[r²SCANh] HgAg2SiSeS3 in #7: unit-cell volume (Z = 2) = 370.4 Å³, volume per atom = 23.15 Å³
[SevenNet-0 (machine-learned potential)] ordered PbS0.75Se0.25 in #123: unit-cell volume = 222.9 Å³, number of atoms in the cell = 8
[PBEsol] Li6AsP in #38: unit-cell volume = 240.2 Å³, number of formula units Z = 2, volume per atom = 15.01 Å³
[r2SCAN] GeVO4 in Cmmm: unit-cell volume (12 atoms) = 114.5 Å³
[LDA] Pb3SnSeTe3 in #160: unit-cell volume (hexagonal axes, 24 atoms) = 728.8 Å³
[r2SCAN] GaI2 in C2: unit-cell volume = 520.7 Å³, number of atoms in the cell = 12
[SevenNet-l3i5 (machine-learned potential)] GaAgU in #194: unit-cell volume = 120.0 Å³, number of formula units Z = 2
[r2SCAN] Rh3Pt2Cu in C2/m: unit-cell volume = 337.0 Å³, number of formula units Z = 4, volume per atom = 14.04 Å³
[optB88-vdW] Bi2SeTe2 in R3m: unit-cell volume (hexagonal axes) = 510.2 Å³, number of atoms in the cell = 15
[r²SCAN+D3(BJ)] SiSSe in #156: unit-cell volume (3 atoms) = 59.30 Å³
[PBEsol] Ni2ScB2C in #139: unit-cell volume = 118.5 Å³, number of formula units Z = 2
[r²SCAN+rVV10] HgCs2TeBr6 in #225: unit-cell volume (Z = 4) = 1482 Å³, volume per atom = 37.05 Å³
[HSE06+D3(BJ)] Ga2Tl2Se3Te in #160: unit-cell volume (hexagonal axes) = 661.3 Å³, number of formula units Z = 3
[r2SCAN] K3OsNb2O12B2 in #46: unit-cell volume = 1031 Å³, number of atoms in the cell = 80, volume per atom = 12.89 Å³
[r²SCAN+rVV10] Hf2CaBaO6 in #107: unit-cell volume = 282.6 Å³, number of formula units Z = 2, volume per atom = 14.13 Å³
[HSE12s] NbTa5 in #65: unit-cell volume = 217.0 Å³, number of formula units Z = 2, volume per atom = 18.08 Å³